Computed values

Zn2NF (Fd-3m) by PET-MAD-S 1.6 (machine-learned potential) => unit cell volume (Z = 16) 694.7 Å³
Ti3Te (Pm-3n) by DFT (r2SCAN) => unit cell volume 139.8 Å³, number of atoms in the cell 8, volume per atom 17.47 Å³
AlGaAs2 (Cm) by DFT (LDA) => cell volume (8 atoms) 178.8 Å³
AlLu2YN4 (R3m) by DFT (r2SCAN) => cell volume (hexagonal axes, 24 atoms) 297.0 Å³
AlCuAg2 (P3m1) by MACE-MPA-0 (machine-learned potential) => unit cell volume 63.82 Å³, number of formula units Z 1
AuCu3-type Ga3Sc by DFT-PBE => cell volume V (4 atoms) 70.23 Å³
NbTa7N8 (P-6m2) by r²SCAN+D3(BJ)+SOC => cell volume V 167.9 Å³, number of formula units Z 1
Al2SeSCl2 (Pm) by rev-vdW-DF2 => cell volume 147.7 Å³, number of atoms in the cell 6